First-principles data

[r2SCAN+rVV10] 1L-PtTe2 on a Bi(01-12) electrode: unrelaxed work of adhesion = 0.399 J/m^2, WF of the contact = 4.154 eV
[PBEsol+DMFT] rhombohedral C4Cl3CoO4Sn (R3, rhombohedral): largest lasting magnetic moment of any d shell in the paramagnetic regime = 0.011 μB, largest instantaneous d-shell magnetic moment = 1.278 μB
[DFT-r2SCAN] Ti4AlSnC2 (P-6m2): ρλ figure of merit along the worst transport axis = 31.7 ×10⁻¹⁶ Ω m²
[DFT-r2SCAN] orthorhombic AlIn3Sb4 (Amm2, orthorhombic), lattice parameters set to Ga3AlSb4 values: calculated minimum vertical band gap = 1.192 eV
[DFT-HSE06] P substituting for Si at the β-Si3N4/Si(111) interface, 1.95 × 10¹⁴ atoms per square centimeter (remark: another sort of site lies lower; a nearly equal site gives another shift; energies inside the insulator are largely the cost of charging the slab; an idealized interface; this method failed its lab check): ΔE vs. main interface site (Si site, Si interior) = 0.25 eV, energy at the substitutional site in the third Si atomic layer relative to the main interface site = 0.00 eV, ΔE(X_N, interface) vs. main interface site = -0.53 eV
[DFT-r2SCAN] monoclinic Pu2YF8 (C2/m, monoclinic): shortest Y–F distance = 2.15 angstrom, shortest Pu–F distance = 2.34 angstrom
[DFT-PBEsol] rhombohedral In3VZr2 (R-3m, rhombohedral), lattice parameters set to Zr2VAl3 values: softest optical mode frequency at q = 0 (negative if unstable) = 43.74 cm^-1
[DFT-r2SCAN] hexagonal ZnS, +0.75% shear deformation between [0001] and [1-100]: softest optical mode frequency at q = 0 (negative if unstable) = 71.90 cm^-1, mean high-frequency relative permittivity = 5.381, directionally averaged long-wavelength refractive index = 2.320 [experiment: unstrained ZnS (phase not stated): electronic permittivity 5.13, refractive index 2.37 (mean index)]
[MS-PBEl] tetragonal AlMn2Si (110) surface (P4/mmm, tetragonal), 8.1 Å slab: vacuum work function = 4.62 eV
[DFT-HSE06] rhombohedral Mn2Fe3VP6O24 (R3, rhombohedral): calculated E_g = 1.78 eV
[PET-OMat-S (machine-learned potential)] triclinic Ni7PdPt4 (P-1, triclinic): average volume per atom = 12.9 A^3/atom
[DFT-r2SCAN] V8Ge2C3N3 (P-3m1): per-atom electron population of the occupied V(3d) states = 3.7, mean energy of the filled vanadium 3d states measured from the Fermi level = -3.04 eV, per-atom electron population of the occupied Ge(4s) states = 1.5, mean energy of the filled germanium 4s states measured from the Fermi level = -9.21 eV, per-atom electron population of the occupied Ge(4p) states = 2.8, mean energy of the filled germanium 4p states measured from the Fermi level = -4.02 eV